DFT results

Formula & Space group & Case & Method & Result \\
\hline
Cr₂CoNi₉ & P4/mmm & - & r2SCAN & saturation magnetic polarisation J_s 1.11 T; spin polarization of the density of states at the Fermi level -9 % \\
SnIrO4 & Cmmm & - & r2SCAN & ΔH_f -1.3 eV/atom \\
magnesium zirconate & R3c & at 300 K & r2SCAN & median mean free path of heat-carrying phonons 50 nm; median speed of heat-carrying phonons 4.0 km/s; median relaxation time of heat-carrying phonons 12 ps \\
orthorhombic yttrium nickelate perovskite & - & j: 0.3, double counting: following, bands: pbesol, kelvin: 600 & PBEsol+DMFT at 600 K with J = 0.3 eV & relative DMFT spectral weight of the magnetic ions at the poorer gap edge (taken as 0 for no gap or a gap set by a wide band) 0.00 % \\